Computed values

compound, space group, functional, remark, maximum zone-center phonon frequency (no LO-TO splitting) [cm^-1]
V2Mn, #139, LDA, without LO-TO splitting, 364
Bi3SbO4F4, Cm, HSE06+D3(BJ), without LO-TO splitting, 625